At the DFT-r2SCAN level, Y10RuAl3 in P6_3/mmc shows a shear modulus G of 25.7 GPa, an elastic modulus (E) of 66.5 GPa, a Poisson ratio of 0.30, a crystallographic density D_x of 4.62 g/cm³, a B of 54.0 GPa and a universal anisotropic index of 0.33.

According to r²SCAN+rVV10, AgMnInTe3 in Cm has a shear modulus G of 12.5 GPa, an elastic modulus (E) of 34.2 GPa, a Poisson ratio of 0.37, a crystallographic density D_x of 5.62 g/cm³, a B of 43.2 GPa and a universal anisotropic index of 0.97.

According to DFT-r2SCAN, Ta5Nb in Cmmm has a shear modulus G of 61.7 GPa, an elastic modulus (E) of 168 GPa, a Poisson ratio of 0.36, a crystallographic density D_x of 15.3 g/cm³, a B of 198 GPa and a universal anisotropic index of 0.03.

At the DFT-r2SCAN level, Ca2In3Ga in P3m1 shows a shear modulus G of 35.8 GPa, an elastic modulus (E) of 85.6 GPa, a Poisson ratio of 0.20, a crystallographic density D_x of 5.35 g/cm³, a B of 46.0 GPa and a universal anisotropic index of 0.24.